DFT results

W2Mn21B6 [I4mm]
functional: DFT (r2SCAN)
conventional cell volume: 635.1 Å³
number of atoms in the cell: 58
volume per atom: 10.95 Å³